First-principles data

At the r2SCAN+SOC level, Ba2LaS3 (P-3m1) shows a conventional cell volume (6 atoms) of 180.2 Å³.

At the r²SCAN level, Zn2Si2SbAs3 (C2, monoclinic) shows a volume of the unit cell (16 atoms) of 365.9 Å³ and a volume per atom of 22.87 Å³.

According to r2SCAN+rVV10, Mg3Sb4Si(BF4)4F18 (R3, rhombohedral) has a unit cell volume (hexagonal axes) of 1751 Å³ and a number of atoms in the cell of 138.

According to HSE, Ba2S5O (C2, monoclinic) has a unit cell volume (Z = 2) of 456.5 Å³.

At the r2SCAN+U level, K2NiCl2F2 (C2/m, monoclinic) shows a unit cell volume (Z = 2) of 283.1 Å³.

According to HSE, YRh2Zn3 (P6/mmm) has a unit cell volume (6 atoms) of 100.5 Å³ and a volume per atom of 16.75 Å³.

At the GGA-PBEsol level, Ba7Cu24ZnO32 (Fmm2, orthorhombic) shows a unit cell volume (256 atoms) of 3686 Å³.

At the PBEsol+D3(BJ)+U level, CuAgZnSnS4 (I-4, tetragonal) shows a cell volume V (Z = 2) of 319.6 Å³.